Computed values

compound; space group; theory; result
tetragonal As₄La₂NiRh₃; P-4m2, tetragonal; r2SCAN; "avg. Bader vol. (La) 20.8 Å³; avg. Bader vol. (Ni) 14.0 Å³; avg. Bader vol. (Rh) 18.3 Å³; avg. Bader vol. (As) 18.3 Å³"
monoclinic AgCl₄F; C2/c, monoclinic; r2SCAN+rVV10; "avg. Bader vol. (Ag) 20.2 Å³; avg. Bader vol. (Cl) 26.2 Å³; avg. Bader vol. (F) 12.6 Å³"